Calculated properties

formula  symmetry  method  remark  result
Bi2O3  C2/m  r²SCAN+rVV10  -  magnetic moment 0.00 μB/formula unit
c-Zr3N4  I-43d  r2SCAN  -  net moment per formula unit 0.00 μB
ScNb4Fe5  No. 123  r2SCAN  another spin order may be lower  total spin moment 3.68 μB/formula unit
HCrO2  No. 62  PBEsol  other calculations of this phase find no net moment  magnetic moment per formula unit 3.0 μB
Ba4Mg3Zn2  C2/m  r2SCAN  -  magnetic moment per formula unit 0.33 μB
HfPSe  No. 129  r2SCAN  -  magnetic moment per formula unit 0.00 μB
Ta5Ge3  No. 140  r2SCAN  -  total spin moment 0.00 μB/formula unit
Fe2As  P4/nmm  LAK  -  total spin moment 0.00 μB/formula unit
LiNbO3-type MnTiO3  -  r²SCAN+U  -  net magnetic moment 0.00 μB/formula unit
UO2Br  Cmcm  vdW-DF2  other calculations of this phase find no net moment  net moment 1.0 μB/formula unit
Na2Tb3Mg2B4  No. 164  r²SCAN+rVV10  4f moments left out  magnetic moment per formula unit 0.00 μB
RbVCl6  No. 216  PBE  -  total magnetic moment 0.00 μB/formula unit
Lu2Ni14As3  No. 160  r2SCAN  -  magnetic moment 0.00 μB/formula unit
HfMn6Be6  C2/m  r2SCAN  -  total magnetic moment per formula unit 0.00 μB
YPdAl2  No. 63  r2SCAN  -  net moment 0.00 μB/formula unit
Zn2NI  No. 122  r2SCAN  -  net moment 0.00 μB/formula unit